According to r2SCAN+U, CrCs2F6 in Fm-3m has a heat capacity Cv at 50 K of 75.6 J/(mol K), a heat capacity Cv at 100 K of 119.7 J/(mol K), a heat capacity Cv at 200 K of 170.1 J/(mol K), a heat capacity Cv at 298 K of 193.5 J/(mol K), a heat capacity Cv at 600 K of 215.1 J/(mol K) and a heat capacity Cv at 1000 K of 221.4 J/(mol K).
At the r²SCAN level, P2S6Ti in Fdd2 shows a heat capacity Cv at 50 K of 45.9 J/(mol K), a heat capacity Cv at 100 K of 99.0 J/(mol K), a heat capacity Cv at 200 K of 159.3 J/(mol K), a heat capacity Cv at 298 K of 187.2 J/(mol K), a heat capacity Cv at 600 K of 213.3 J/(mol K) and a heat capacity Cv at 1000 K of 220.5 J/(mol K).
According to r²SCAN, Ca4O6Ru in R-3c has a heat capacity Cv at 50 K of 24 J/(mol K), a heat capacity Cv at 100 K of 90 J/(mol K), a heat capacity Cv at 200 K of 182 J/(mol K), a heat capacity Cv at 298 K of 222 J/(mol K), a heat capacity Cv at 600 K of 260 J/(mol K) and a heat capacity Cv at 1000 K of 268 J/(mol K).
According to r²SCAN, InF2 in C2/m has a heat capacity Cv at 50 K of 17.1 J/(mol K), a heat capacity Cv at 100 K of 37.2 J/(mol K), a heat capacity Cv at 200 K of 58.8 J/(mol K), a heat capacity Cv at 298 K of 66.6 J/(mol K), a heat capacity Cv at 600 K of 72.6 J/(mol K) and a heat capacity Cv at 1000 K of 74.1 J/(mol K).
At the r2SCAN+rVV10 level, BiAl2Te4 in P4/nnc shows a heat capacity Cv at 50 K of 80.5 J/(mol K), a heat capacity Cv at 100 K of 122.5 J/(mol K), a heat capacity Cv at 200 K of 154.7 J/(mol K), a heat capacity Cv at 298 K of 164.5 J/(mol K), a heat capacity Cv at 600 K of 172.2 J/(mol K) and a heat capacity Cv at 1000 K of 173.6 J/(mol K).
According to r²SCAN, CaCu5-type Fe5Y has a heat capacity Cv at 50 K of 35.4 J/(mol K), a heat capacity Cv at 100 K of 90.0 J/(mol K), a heat capacity Cv at 200 K of 129.6 J/(mol K), a heat capacity Cv at 298 K of 139.8 J/(mol K), a heat capacity Cv at 600 K of 147.0 J/(mol K) and a heat capacity Cv at 1000 K of 148.8 J/(mol K).
At the r²SCAN level, CoGa8Y2 in P4/mmm shows a heat capacity Cv at 50 K of 94 J/(mol K), a heat capacity Cv at 100 K of 190 J/(mol K), a heat capacity Cv at 200 K of 248 J/(mol K), a heat capacity Cv at 298 K of 262 J/(mol K), a heat capacity Cv at 600 K of 271 J/(mol K) and a heat capacity Cv at 1000 K of 273 J/(mol K).
At the r²SCAN level, BiGdO4 in P21/c shows a heat capacity Cv at 50 K of 24.0 J/(mol K), a heat capacity Cv at 100 K of 56.4 J/(mol K), a heat capacity Cv at 200 K of 99.0 J/(mol K), a heat capacity Cv at 298 K of 120.6 J/(mol K), a heat capacity Cv at 600 K of 141.0 J/(mol K) and a heat capacity Cv at 1000 K of 146.4 J/(mol K).
According to r2SCAN+rVV10, AlAsGaSb in R3m has a heat capacity Cv at 50 K of 30.0 J/(mol K), a heat capacity Cv at 100 K of 57.6 J/(mol K), a heat capacity Cv at 200 K of 83.2 J/(mol K), a heat capacity Cv at 298 K of 91.6 J/(mol K), a heat capacity Cv at 600 K of 97.6 J/(mol K) and a heat capacity Cv at 1000 K of 98.8 J/(mol K).
At the r²SCAN level, La2S5Th in Pnma shows a heat capacity Cv at 50 K of 55.2 J/(mol K), a heat capacity Cv at 100 K of 120.8 J/(mol K), a heat capacity Cv at 200 K of 172.0 J/(mol K), a heat capacity Cv at 298 K of 186.4 J/(mol K), a heat capacity Cv at 600 K of 196.0 J/(mol K) and a heat capacity Cv at 1000 K of 198.4 J/(mol K).
According to r²SCAN, Ca2Na3O6Ta in Fddd has a heat capacity Cv at 50 K of 29 J/(mol K), a heat capacity Cv at 100 K of 98 J/(mol K), a heat capacity Cv at 200 K of 198 J/(mol K), a heat capacity Cv at 298 K of 244 J/(mol K), a heat capacity Cv at 600 K of 283 J/(mol K) and a heat capacity Cv at 1000 K of 293 J/(mol K).
At the r2SCAN+rVV10 level, Cd4SeTe3 in P-43m shows a heat capacity Cv at 50 K of 101.6 J/(mol K), a heat capacity Cv at 100 K of 160.0 J/(mol K), a heat capacity Cv at 200 K of 188.0 J/(mol K), a heat capacity Cv at 298 K of 194.4 J/(mol K), a heat capacity Cv at 600 K of 198.4 J/(mol K) and a heat capacity Cv at 1000 K of 199.2 J/(mol K).
At the r²SCAN level, alpha-cesium molybdate (Cs2MoO4) in Pnma shows a heat capacity Cv at 50 K of 72.8 J/(mol K), a heat capacity Cv at 100 K of 100.8 J/(mol K), a heat capacity Cv at 200 K of 127.4 J/(mol K), a heat capacity Cv at 298 K of 142.1 J/(mol K), a heat capacity Cv at 600 K of 162.4 J/(mol K) and a heat capacity Cv at 1000 K of 170.1 J/(mol K).
According to r²SCAN, neodymium aluminate (NdAlO3) in R-3c has a heat capacity Cv at 50 K of 12.5 J/(mol K), a heat capacity Cv at 100 K of 33.0 J/(mol K), a heat capacity Cv at 200 K of 70.0 J/(mol K), a heat capacity Cv at 298 K of 91.5 J/(mol K), a heat capacity Cv at 600 K of 114.5 J/(mol K) and a heat capacity Cv at 1000 K of 121.0 J/(mol K).
According to r²SCAN, Cu2F6Mg in Pnnm has a heat capacity Cv at 50 K of 30.6 J/(mol K), a heat capacity Cv at 100 K of 86.4 J/(mol K), a heat capacity Cv at 200 K of 157.5 J/(mol K), a heat capacity Cv at 298 K of 188.1 J/(mol K), a heat capacity Cv at 600 K of 214.2 J/(mol K) and a heat capacity Cv at 1000 K of 220.5 J/(mol K).
At the r2SCAN+U level, maricite-type AgMnO4V shows a heat capacity Cv at 50 K of 35.0 J/(mol K), a heat capacity Cv at 100 K of 73.5 J/(mol K), a heat capacity Cv at 200 K of 116.9 J/(mol K), a heat capacity Cv at 298 K of 137.9 J/(mol K), a heat capacity Cv at 600 K of 162.4 J/(mol K) and a heat capacity Cv at 1000 K of 170.1 J/(mol K).
At the r2SCAN+U level, FFeO3Te in P21/c shows a heat capacity Cv at 50 K of 19.8 J/(mol K), a heat capacity Cv at 100 K of 52.2 J/(mol K), a heat capacity Cv at 200 K of 96.0 J/(mol K), a heat capacity Cv at 298 K of 117.6 J/(mol K), a heat capacity Cv at 600 K of 139.8 J/(mol K) and a heat capacity Cv at 1000 K of 145.8 J/(mol K).
At the r²SCAN level, As2BaO6 in P63/mcm shows a heat capacity Cv at 50 K of 25.2 J/(mol K), a heat capacity Cv at 100 K of 59.4 J/(mol K), a heat capacity Cv at 200 K of 119.7 J/(mol K), a heat capacity Cv at 298 K of 158.4 J/(mol K), a heat capacity Cv at 600 K of 203.4 J/(mol K) and a heat capacity Cv at 1000 K of 216.0 J/(mol K).
At the r²SCAN level, CuPt2S4 in P2/m shows a heat capacity Cv at 50 K of 35.0 J/(mol K), a heat capacity Cv at 100 K of 81.9 J/(mol K), a heat capacity Cv at 200 K of 135.8 J/(mol K), a heat capacity Cv at 298 K of 154.7 J/(mol K), a heat capacity Cv at 600 K of 169.4 J/(mol K) and a heat capacity Cv at 1000 K of 172.9 J/(mol K).
According to r²SCAN, FeTh2S5 in C2/c has a heat capacity Cv at 50 K of 53.6 J/(mol K), a heat capacity Cv at 100 K of 116.0 J/(mol K), a heat capacity Cv at 200 K of 169.6 J/(mol K), a heat capacity Cv at 298 K of 184.8 J/(mol K), a heat capacity Cv at 600 K of 196.0 J/(mol K) and a heat capacity Cv at 1000 K of 198.4 J/(mol K).
At the r2SCAN+rVV10 level, potassium thioantimonite (K3SbS3) in P213 shows a heat capacity Cv at 50 K of 68.6 J/(mol K), a heat capacity Cv at 100 K of 121.1 J/(mol K), a heat capacity Cv at 200 K of 156.1 J/(mol K), a heat capacity Cv at 298 K of 165.2 J/(mol K), a heat capacity Cv at 600 K of 172.2 J/(mol K) and a heat capacity Cv at 1000 K of 173.6 J/(mol K).
At the r²SCAN level, KLaP2S6 in P21/c shows a heat capacity Cv at 50 K of 64 J/(mol K), a heat capacity Cv at 100 K of 130 J/(mol K), a heat capacity Cv at 200 K of 189 J/(mol K), a heat capacity Cv at 298 K of 215 J/(mol K), a heat capacity Cv at 600 K of 239 J/(mol K) and a heat capacity Cv at 1000 K of 246 J/(mol K).
At the r²SCAN level, PbZr3O8 in I-42m shows a heat capacity Cv at 50 K of 37 J/(mol K), a heat capacity Cv at 100 K of 98 J/(mol K), a heat capacity Cv at 200 K of 185 J/(mol K), a heat capacity Cv at 298 K of 232 J/(mol K), a heat capacity Cv at 600 K of 278 J/(mol K) and a heat capacity Cv at 1000 K of 292 J/(mol K).
At the r2SCAN+rVV10 level, potassium tetrathiomolybdate (K2MoS4) in Pnma shows a heat capacity Cv at 50 K of 67.9 J/(mol K), a heat capacity Cv at 100 K of 112.0 J/(mol K), a heat capacity Cv at 200 K of 144.9 J/(mol K), a heat capacity Cv at 298 K of 158.2 J/(mol K), a heat capacity Cv at 600 K of 170.1 J/(mol K) and a heat capacity Cv at 1000 K of 172.9 J/(mol K).